- hexagonal manganese zinc carbide Mn3ZnC2 (P6_3/mmc), NSP calculation: rMS-RPBEl calculated band gap 0.00 eV
- monoclinic sodium nickel manganese oxide Na2NiMn2O6 (C2/m): r²SCAN+U shifted to the HSE06 gap refractive index at long wavelengths 2.17, electronic permittivity 4.73, refractive index at 589 nm 2.29, birefringence at long wavelengths 0.281, birefringence at 589 nm 0.339, Abbe number 13
- cubic ZnGa2O4(100)/tetragonal Mo2N(001) interface: r²SCAN+rVV10 (remark: this method missed its lab check) electronic permittivity of the film along the normal 3.87
- luzonite Ga0.75Al0.25As (P-43m): r2SCAN (remark: signs depend on the cell's orientation) second-harmonic coefficient (d14) 78.0 pm/V
- LiFe(SO4)(OH) (P21/c): r²SCAN+U field gradient Vzz (H) 3.70 ×10²¹ V/m², field gradient's asymmetry (H) 0.01, quadrupole coupling size (H) 0.256 MHz, highest NQR line (H) 0.193 MHz, field gradient Vzz (S) 1.03 ×10²¹ V/m², field gradient's asymmetry (S) 0.57
- Sr2Ir2GaSi (P4mm): mBEEF density of states within about 0.4 eV of the Fermi level 0.451 states/eV per atom
- cubic intermetallic Fe5Co3 (Im-3m): r2SCAN reflectance (450 nm) 53 %, reflectance (550 nm) 51 %, reflectance (633 nm) 53 %, reflectance (650 nm) 54 %
- orthorhombic GaTeCl (Pnnm), N at the Te position (N_Te): DD-RSH-CAM (remark: further charges may be stable) transition level above valence band (0/-1) 1.06 eV, transition level below conduction band (0/-1) 2.54 eV
- rhombohedral ordered ZnSe0.75S0.25 (R3m): r2SCAN net moment 0.00 μB/atom
- monoclinic niobium oxide NbO2 (P2_1/c): r2SCAN Frohlich binding (hole) 88 meV, Frohlich binding (electron) 45 meV
- β-Si3N4, vacancy-C pair (V_N–C_Si): HSE06 (remark: C_Si–v_N can rearrange into a lower defect) binding energy (positive if they attract) (C_Si(0) + v_N(+3) → C_Si–v_N(+3)) 3.21 eV, binding energy (positive if they attract) (C_Si(0) + v_N(+1) → C_Si–v_N(+1)) 2.73 eV, binding energy (positive if they attract) (C_Si(0) + v_N(0) → C_Si–v_N(0)) 2.47 eV, binding energy (positive if they attract) (C_Si(0) + v_N(-1) → C_Si–v_N(-1)) 1.82 eV, binding energy (positive if they attract) (C_Si(-1) + v_N(-1) → C_Si–v_N(-2)) 2.21 eV
- C12H18N4O (P-1): HSE06 calculated band gap 5.78 eV
- InNiGe (F-43m): r2SCAN lattice constant a 5.928 Å
- triclinic Li3B7O12 (P-1): r2SCAN electronic permittivity 2.45, ionic permittivity 3.09, refractive index 1.56, birefringence 0.050, reflectance below the gap 0.048, electronic polarisability 16.0 Å³ per formula unit
- rhombohedral magnesium vanadium oxide MgVO2 (R-3m): r²SCAN+U bulk over shear modulus 1.45, longitudinal sound speed 8.54 km/s, transverse sound speed 5.12 km/s, mean sound speed 5.66 km/s, Debye temperature 792 K, minimum lattice thermal conductivity 2.3 W/(m K)
- monoclinic Sc4GeAsSe2 (P2/m): r2SCAN energy of formation -1.61 eV/atom
- tetragonal silver indium aluminum selenide Ag3InAl2Se6 (I-4): r²SCAN+rVV10 and r²SCAN largest clamped film e31f 0.39 C/m², largest harvesting figure 1.9 GPa
- Na2Zn(OH)4 (P21/c): r2SCAN mean electron mass 0.46 m_e
- ScRhCu2 (P4/mmm), Mn substituting for Rh, 1 in 8: r2SCAN lattice constant a 3.732 Å, lattice constant c 4.019 Å, mean distance from the doped site to its 12 nearest neighbours 2.711 Å, change in volume per atom 0.421 %
- hexagonal intermetallic SrNiZn (P-6m2): r2SCAN shear modulus 23.0 GPa, Young's modulus 60.3 GPa, Poisson ratio 0.31, density 5.27 g/cm³, hydrostatic bulk modulus 51.8 GPa, universal anisotropy index 0.23
- Lu6UO12 (R-3), at 600 K: r2SCAN frequency below which heat is carried in 100 nm grains (50%) 54 cm-1, frequency below which heat is carried in 100 nm grains (90%) 258 cm-1
- monoclinic magnesium molybdenum tungsten selenide Mg2MoWSe8 (C2): r²SCAN+rVV10 highest zone-centre vibration of the computed cell 335.0 cm⁻¹
- rhombohedral BeZn4S3Te2 (R3m), -2% (10-10) biaxial strain: PET-OMat-S (machine-learned potential) volume 22.1 Å³/atom
- rhombohedral KNbO3 (R3m), +1% (11-20) biaxial strain: PBEsol static permittivity 37.5; vs measured: unstrained KNbO3 (Amm2): static permittivity 1000 (single crystal, component paired with r42)
- cubic intermetallic MgRhIrSn (F-43m): r2SCAN unscreened plasma energy of free electrons 4.52 eV, lowest plasmon 18.17 eV, sunlight absorbed by an opaque piece 46 %, daylight through a 10 nm film 29 %, mean interband ε2 from 800 to 2500 nm 26
- tetragonal potassium lithium mercury telluride KLiHgTe2 (I-4m2): r²SCAN+rVV10 distance to the next valence band 0.00 eV
- rhombohedral strontium lanthanum yttrium telluride Sr3La3YTe8 (R-3m): HSE06 calculated band gap with spin-orbit coupling 0.00 eV
- tetragonal Sc2VPO8 (I-4m2): PBEsol highest zone-centre vibration of the computed cell 1028 cm⁻¹, energy of mixing from ScVO4 and ScPO4 in the I41/amd structure 6.864 meV/atom, hole mass (harmonic mean over directions) 5.167 m_e, shear modulus (Hill average) 66.33 GPa, Young's modulus (Hill average) 175.0 GPa, Poisson's ratio (Hill average) 0.319
- monoclinic intermetallic Y2CuGa2 (C2/m): r2SCAN plasma frequency 2.83 eV, rms Fermi velocity 3.83 ×10⁵ m/s, resistivity times mean free path 24.7 ×10⁻¹⁶ Ω m², lowest plasma frequency 2.08 eV, highest plasma frequency 3.60 eV, resistivity times mean free path along best axis 15.8 ×10⁻¹⁶ Ω m²
- C15 ZrV2(211) surface (Fd-3m): PBEsol surface energy 2.32 J/m2
- orthorhombic intermetallic IrPdSn2 (Pmc2_1): r2SCAN elastic constant (C11) 159 GPa, elastic constant (C12) 82.1 GPa, elastic constant (C13) 124 GPa, elastic constant (C22) 110 GPa, elastic constant (C23) 111 GPa, elastic constant (C33) 237 GPa
- orthorhombic bismuth rhenium oxide Bi2ReO6 (Aea2): HSE06 calculated band gap 0.00 eV